Computed values

SrSb3 (space group C2/m) by r2SCAN+rVV10 → number of electrons in occupied 5s states per Sb atom 1.8, occupied Sb 5s band center relative to the Fermi level -9.43 eV, number of electrons in occupied 5p states per Sb atom 3.6, occupied Sb 5p band center relative to the Fermi level -2.87 eV
MnP4O11 (space group P21/c) by r2SCAN+U → number of electrons in occupied 3d states per Mn atom 5.1, mean energy of the filled manganese 3d states measured from the valence band edge -1.52 eV, number of electrons in occupied 3p states per P atom 1.0, mean energy of the filled phosphorus 3p states measured from the valence band edge -7.26 eV, number of electrons in occupied 2p states per O atom 4.8, mean energy of the filled oxygen 2p states measured from the valence band edge -4.70 eV
C19H17BrO2 (space group P-1) by r2SCAN+rVV10 → number of electrons in occupied 4p states per Br atom 5.0, mean energy of the filled bromine 4p states measured from the valence band edge -2.13 eV
ScTe2 (space group C2/m) by r2SCAN+rVV10 → number of electrons in occupied 3d states per Sc atom 1.8, occupied Sc 3d band center relative to the Fermi level -2.19 eV, number of electrons in occupied 5s states per Te atom 1.8, occupied Te 5s band center relative to the Fermi level -11.35 eV, number of electrons in occupied 5p states per Te atom 4.4, occupied Te 5p band center relative to the Fermi level -3.00 eV
Mg2SnSiP4 (space group I-4) by r2SCAN → number of electrons in occupied 5s states per Sn atom 1.2, mean energy of the filled tin 5s states measured from the valence band edge -7.83 eV, number of electrons in occupied 5p states per Sn atom 2.2, number of electrons in occupied 3p states per Si atom 2.4, number of electrons in occupied 3p states per P atom 4.2, mean energy of the filled phosphorus 3p states measured from the valence band edge -2.08 eV
NbSeI3 (space group C2/c) by r2SCAN+rVV10 → number of electrons in occupied 4d states per Nb atom 4.0, number of electrons in occupied 4p states per Se atom 4.0, mean energy of the filled selenium 4p states measured from the valence band edge -3.70 eV, number of electrons in occupied 5p states per I atom 5.2, mean energy of the filled iodine 5p states measured from the valence band edge -2.31 eV
PdRuLaSi2 (space group I-4m2) by r2SCAN → number of electrons in occupied 5d states per La atom 2.2, occupied La 5d band center relative to the Fermi level -2.87 eV, number of electrons in occupied 4f states per La atom 0.2, occupied La 4f band center relative to the Fermi level -2.21 eV, number of electrons in occupied 4d states per Ru atom 7.5, occupied Ru 4d band center relative to the Fermi level -2.68 eV
GaAuCa4 (space group C2/c) by r2SCAN → number of electrons in occupied 5d states per Au atom 9.9, occupied Au 5d band center relative to the Fermi level -4.70 eV, number of electrons in occupied 4s states per Ga atom 1.7, occupied Ga 4s band center relative to the Fermi level -5.75 eV, number of electrons in occupied 4p states per Ga atom 3.4, occupied Ga 4p band center relative to the Fermi level -1.19 eV